Simulation summary

Compound  Space group  Case  Theory  Remark  Result  lab value
N  C2/m  -  r2SCAN+D3(BJ)  -  electron effective mass m* 1.91 m₀  -
hexagonal GaCr4GeC2  P-6m2  -  r2SCAN meta-GGA  -  magnetisation μ_0M 0.035 T; Fermi-level spin polarization 44 %  -
hexagonal Ag2La  P6/mmm  -  r2SCAN meta-GGA  -  R at λ = 450 nm 49 %; R at λ = 550 nm 60 %; R at λ = 633 nm 65 %; R at λ = 650 nm 68 %  -
trigonal Mo2AgTl3O8  P-3m1  -  r2SCAN meta-GGA  -  formation energy per atom -1.59 eV per atom  -
orthorhombic MnW3B3  Cmcm  -  r2SCAN meta-GGA  -  electric field gradient V_zz at Mn 1.07 ×10²¹ V/m²; EFG asymmetry parameter η at the Mn site 0.74; absolute value of the nuclear quadrupole coupling constant of manganese 8.53 MHz; frequency of the uppermost Mn NQR line 2.36 MHz  -
IrO2(110) (P4_2/mnm)/SrN6(011) (Fddd) junction  -  -  r2SCAN+rVV10  this method failed a lab check: work of separation  separation work 1.66 J m-2  -
rhombohedral ZnCuNiSr  R3m  -  r2SCAN meta-GGA  -  stiffness matrix element C11 142 GPa; stiffness matrix element C12 62.2 GPa; stiffness matrix element C13 20.5 GPa; stiffness matrix element C33 98.7 GPa; stiffness matrix element C44 14.0 GPa; stiffness matrix element C14 3.0 GPa  -
rhombohedral Au3PdMg4  R-3m  -  r2SCAN meta-GGA  -  calculated SOC-corrected band gap 0.00 eV  -
monoclinic Al2GaTe3  C2/m  -  r2SCAN+rVV10  -  calculated energy band gap of an isolated layer 2.01 eV; calculated lowest single-layer direct bandgap 2.03 eV; calculated E_g (monolayer, with SOC) 1.95 eV  -
orthorhombic AlBiBa2SeS4  Pnma  -  r2SCAN+rVV10  -  formation energy per atom -1.67 eV per atom  -
tetragonal Al8AgSc2  P4/mmm  -  r2SCAN meta-GGA  -  N_3d(E_F) of Sc in states/(eV·Sc atom) 0.61; N_4d(E_F) of Ag in states/(eV·Ag atom) 0.074; N_3p(E_F) of Al in states/(eV·Al atom) 0.24  -
monoclinic ZnY6Se5  C2/m  -  r2SCAN meta-GGA  -  unscreened plasma frequency 3.34 eV; root mean square (RMS) electron velocity on the Fermi surface 5.76 ×10⁵ m/s; ρ·λ 25.9 ×10⁻¹⁶ Ω m²; lowest free-carrier plasma energy 3.13 eV; highest plasma frequency ω_p in any direction 3.47 eV; product of bulk resistivity and mean free path (ρ_0λ) along the optimal axis 23.7 ×10⁻¹⁶ Ω m²  -
orthorhombic Ru2MgCa2  Immm  -  r2SCAN meta-GGA  -  L* 80; a* -2; yellowness (b*) 1; chroma in the CIE L*a*b* colour space 2  -
Ru4C2SSe  P-6m2  -  HSE06 hybrid DFT  -  DOS near E_F (about ±0.2 eV) 0.427 states/eV per atom  -
Zr2InN  P63/mmc  -  r2SCAN meta-GGA  -  r.m.s. band velocity at the Fermi level 0.48 ×10⁶ m/s; logarithmic average phonon frequency ω_log 21 meV; λ-weighted rms phonon frequency √⟨ω²⟩ 30 meV; λ⟨(ħω)²⟩ 370 meV²; λ-weighted median phonon energy 21 meV; maximum phonon energy 64 meV  -
orthorhombic CaTiO3  Pnma  (001) surface, ending in 2 O over O, from the bulk band edges  r2SCAN meta-GGA  -  E_vac − E_VBM 6.52 eV  -
EuSi2 on a diamond(111) substrate  -  -  r2SCAN with HSE06 band edges  this method failed its lab check  barrier height Φ_Bn 3.94 eV; barrier height Φ_Bp 1.35 eV  -
hexagonal Nb2Ba4O9  P6_3/m  -  r2SCAN meta-GGA  -  bulk elastic modulus 81 GPa  -
tetragonal TiMn2O6  P4_2/mnm  -  HSE06 hybrid DFT  -  calculated smallest direct band-gap energy E_g,dir 1.92 eV  -
hexagonal close-packed La  -  -  r2SCAN meta-GGA  -  modulus of elasticity in shear 6.9 GPa; Young's modulus of elasticity 19.0 GPa; Poisson's ratio 0.37; crystal density 6.08 g cm⁻³; B 23.5 GPa; A^U 1.0  La (dhcp, P63/mmc): shear modulus = 14.9 GPa, Poisson's ratio = 0.28 (300 K); La (hexagonal, P63/mmc): bulk modulus = 28 GPa; La (α, dhcp, P63/mmc): Young's modulus = 36.6 GPa; La (α, double hcp, P63/mmc): density = 6.146 g/cm³
orthorhombic PtCuO3  Cmmm  -  r2SCAN meta-GGA  -  Cu-projected spin moment magnitude from a calculation with spin-orbit coupling 0.59 μB  -
orthorhombic AuRbO2  Cmcm  -  the study of doping limits (r2SCAN, against HSE06's band edges)  -  n-type pinning energy below the CBM -0.09 eV; p-type pinning level E_pin − E_VBM 0.53 eV  -
hexagonal Ir3Mo  P6_3/mmc  substitutional Lu impurity at the Mo site, 1 in every 6 substituted  vdW-DF-C09  -  DOS near E_F (about ±0.4 eV) 0.555 states/eV per atom  -
monoclinic Y3CSe  C2/c  -  r2SCAN meta-GGA  -  magnetisation μ_0M 0.018 T; Fermi-level spin polarization 4 %  -
monoclinic Mo7W5  P2/m  neutral missing W atom (site 3 of 4), W-rich case, periodic cell with 24 atoms  r2SCAN meta-GGA  -  defect formation energy 3.36 eV  -
rhombohedral CaSb2Te4  R-3m  temperature: 600, bands: hse06, carriers: holes, doping: 19  perturbation theory (r2SCAN)  -  high-frequency dielectric constant ε_∞ used in the AMSET calculation 17.2  -
orthorhombic BiSrF5  Pbcm  -  HSE06 hybrid DFT  -  calculated electronic band gap 6.88 eV  -
orthorhombic IrRh4Ti  Cmmm  -  r2SCAN meta-GGA  -  avg. Bader vol. (Ti) 8.5 Å^3; avg. Bader vol. (Rh) 14.6 Å^3; avg. Bader vol. (Ir) 16.9 Å^3  -
cubic FeTa  Pm-3m  -  r2SCAN meta-GGA  -  total magnetic moment per atom 0.49 Bohr magnetons per atom  -
orthorhombic AlIn2Pt3Zr3  Amm2  -  r2SCAN meta-GGA  -  R at λ = 450 nm 50 %; R at λ = 550 nm 57 %; R at λ = 633 nm 57 %; R at λ = 650 nm 56 %  -
monoclinic ScLi3Br6  C2  -  r2SCAN+rVV10  -  electric field gradient V_zz at Sc -0.41 ×10²¹ V/m²; EFG asymmetry parameter η at the Sc site 0.19; absolute value of the nuclear quadrupole coupling constant of scandium 2.17 MHz; frequency of the uppermost Sc NQR line 0.463 MHz  -
L12 Rh3Ta  Pm-3m  -  mBEEF  -  DOS near E_F (about ±0.2 eV) 0.422 states/eV per atom; mean carrier speed at the Fermi energy 5.958 10⁵ m/s  -